r²SCAN + SOC gives LiSr2(CN2)Br3 (space group Fd-3m) a valence-band spin splitting of 0.00 meV, a valence-band spin-splitting coefficient α of 0.00 eV Å, a CB spin splitting of 0.00 meV and a linear spin-splitting coefficient of the conduction band of 0.00 eV Å.
r2SCAN meta-GGA predicts that Ta6W5Al (space group Immm) has a Fermi-level DOS including spin-orbit effects of 0.64 per eV per atom and an atomisation energy per atom including spin-orbit effects of 7.35 eV/atom.
r²SCAN+U gives farringtonite-type MgCo2(PO4)2 (at T = 600 K) a 50% thermal conductivity accumulation frequency of 69 cm^-1 and a 90% thermal conductivity accumulation frequency of 203 cm^-1.
r2SCAN meta-GGA predicts that CaZr4Pd5 (space group P4/mmm) has a resistivity × MFP, worst axis of 53.3 ×10⁻¹⁶ Ω m².
r2SCAN meta-GGA predicts that Fe2CoNiSb8 (space group P-1) has a B0 of 93 GPa.
r²SCAN+rVV10 gives a LaSF(001)/NaCl(100) stack a W_sep of 0.638 J m⁻², a minimum atom–atom distance between film and substrate of 2.68 angstrom and an interface dipole of 1.40 eV.
HSE06, on the structure from r²SCAN+U, of the electrons alone, at long wavelengths gives BaCr2O4 (space group Pmmn) a refractive index n (HSE06) of 2.015 and a Δn (HSE06) of 0.111.
r2SCAN meta-GGA gives La2AlGe2 (space group C2/c) a B0 of 71 GPa.
r²SCAN+rVV10 shifted to the HSE06 gap predicts that Ba2CuNpS5 (space group Cmc21) has a calculated absorption threshold measured from the band-gap energy of 0.18 eV, a photon energy at which the direct absorption coefficient reaches 10 μm⁻¹ of 0.91 eV, a direct contribution to the absorption coefficient at 589 nm of 8.2 per μm and an ideal PCE at 0.5 μm absorber thickness (direct transitions only) of 17.3 %.
r²SCAN+rVV10 shifted to the HSE06 gap gives Sn4Se3S (space group Pmn21) a refractive index n (λ → ∞) of 4.93, a high-frequency dielectric constant of 24.3, a real part of the complex refractive index at 589 nm of 5.11, a birefringence Δn at long wavelengths of 0.687, a birefringence (λ = 589 nm) of 0.807 and a photon energy at which the direct absorption coefficient reaches 1 μm⁻¹ of 0.65 eV.
PET-MAD-S 1.6 (machine-learned potential) predicts that Ir4CuAuZn6 (space group P2/m) has an energy difference ΔE with respect to the C2/m ordered configuration of -7.838 meV atom⁻¹.
r2SCAN meta-GGA predicts that V6WCr2 (space group P-1) has a resistivity × MFP, worst axis of 12.4 ×10⁻¹⁶ Ω m².